## CuBiS2 [R-3m, No. 166]
PET-OMat-S (machine-learned potential) results
unit cell volume (hexagonal axes, 12 atoms): 239.6 Å³

## Ni6Sn2GeSi [P-6m2, No. 187]
DFT-r2SCAN results
unit cell volume: 135.8 Å³
number of formula units Z: 1

## AlGaPAs [Cm]
GFN1-xTB (tight binding) results
unit cell volume (8 atoms): 177.4 Å³

## WSiAs [P4/nmm, No. 129]
PET-MAD-S 1.6 (machine-learned potential) results
unit cell volume: 91.67 Å³
number of formula units Z: 2

## ordered AlGaS2.5Se0.5 [C2, No. 5]
PET-OMat-S+D3(BJ) (machine-learned potential) results
unit cell volume: 362.0 Å³
number of atoms in the cell: 20
volume per atom: 18.10 Å³

## LiBa2NTe [P4/mmm]
DFT-PBEsol results
unit cell volume: 133.2 Å³
number of formula units Z: 1
volume per atom: 26.65 Å³

## AlSiCN [P3m1, No. 156]
r²SCAN+rVV10 results
unit cell volume: 41.40 Å³
number of atoms in the cell: 4

## Hf3ZrSe5Te3 [Pm]
PET-MAD-S 1.6+D3(BJ) (machine-learned potential) results
unit cell volume (12 atoms): 325.1 Å³

## HfMoC2 [R-3m, No. 166]
DFT-PBEsol results
unit cell volume (hexagonal axes, 12 atoms): 133.1 Å³
volume per atom: 11.09 Å³

## WTa3Se4Te4 [P3m1, No. 156]
rVV10 results
unit cell volume: 301.9 Å³
number of atoms in the cell: 12

## TlPbLaBr6 [P-31c, No. 163]
r²SCAN+rVV10 results
unit cell volume: 695.3 Å³
number of formula units Z: 2
volume per atom: 38.63 Å³

## NaAg2PuCl6 [R-3, No. 148]
r²SCAN+U results
unit cell volume (hexagonal axes): 798.9 Å³
number of formula units Z: 3
volume per atom: 26.63 Å³

## Sn3PtS7Te [R3m]
DFT-PBEsol results
unit cell volume (hexagonal axes): 858.2 Å³
number of atoms in the cell: 36

## ScGaN2 [P4/mmm, No. 123]
DFT (LDA) results
unit cell volume: 40.82 Å³
number of formula units Z: 1
volume per atom: 10.20 Å³

## Na3BaSr2P3 [Amm2, No. 38]
DFT-PBE results
unit cell volume: 482.0 Å³
number of atoms in the cell: 18

## BiNbO4 [Pnna]
MACE-MPA-0 (machine-learned potential) results
unit cell volume (24 atoms): 353.5 Å³

## AgTlRuF6 [F-43m, No. 216]
SevenNet-l3i5 (machine-learned potential) results
unit cell volume (Z = 4): 592.9 Å³

## CaDy3Ni6P6O2 [Pmma, No. 51]
DFT-r2SCAN results
unit cell volume: 526.3 Å³
number of atoms in the cell: 36
volume per atom: 14.62 Å³

## Fe5Pd7 [C2/m, No. 12]
DFT-r2SCAN results
unit cell volume: 336.0 Å³
number of atoms in the cell: 24

## TaNb3C2N2 [C2/m, No. 12]
SevenNet-0 (machine-learned potential) results
unit cell volume: 179.6 Å³
number of formula units Z: 2
volume per atom: 11.22 Å³

## K6H2ClF3 [Cm, No. 8]
DFT-HSE06 results
unit cell volume (Z = 2): 539.4 Å³
volume per atom: 22.47 Å³

## PdNi2 [C2/c, No. 15]
EAM (force field) results
unit cell volume: 148.9 Å³
number of atoms in the cell: 12
volume per atom: 12.41 Å³

## ordered Hf0.5Zr0.5WMo [Imm2, No. 44]
DFT-PBE results
unit cell volume (12 atoms): 221.5 Å³

## RhPt2Sn [P4/mmm, No. 123]
DFT-PBEsol results
unit cell volume (Z = 1): 62.46 Å³
volume per atom: 15.61 Å³